With r²SCAN+rVV10, we obtain for triclinic BeSn2OF4 in P-1 a total magnetic moment per formula unit of 0.00 Bohr magnetons.
With r2SCAN, we obtain for monoclinic Y3Co4Ga2 in C2/m a total magnetic moment per formula unit of 5.48 Bohr magnetons.
With r²SCAN+rVV10, we obtain for tetragonal CaPtMnSi2 in I-4m2 (remark: another spin order may be lower) a total magnetic moment per formula unit of 3.43 Bohr magnetons.
Calculations on rhombohedral Ni3Pd2 in R-3m with r2SCAN yield a total magnetic moment per formula unit of 3.1 Bohr magnetons.
With rev-vdW-DF2, we obtain for triclinic TiSi7As8S8 in P1 a total magnetic moment per formula unit of 0.00 Bohr magnetons.
Calculations on monoclinic TiSBr in P21/m with r2SCAN yield a total magnetic moment per formula unit of 0.00 Bohr magnetons.
Calculations on orthorhombic Pb15BeZr16O48 in Imm2 with r2SCAN yield a total magnetic moment per formula unit of 0.00 Bohr magnetons.
With r2SCAN, we obtain for trigonal Ag3AlGe2 in P3 a total magnetic moment per formula unit of 0.00 Bohr magnetons.
With PBE, we obtain for Nb3VO8 in C222 (remark: another spin order may be lower) a total magnetic moment per formula unit of 0.72 Bohr magnetons.
With r2SCAN, we obtain for CuTaVO6 in P1 (remark: not the ground state) a total magnetic moment per formula unit of 1.00 Bohr magnetons.
With PBE0, we obtain for orthorhombic YBiO2Cl2 in Pmm2 a total magnetic moment per formula unit of 0.00 Bohr magnetons.
Calculations on rhombohedral TlGeTe in R-3m with r²SCAN+rVV10 yield a total magnetic moment per formula unit of 0.00 Bohr magnetons.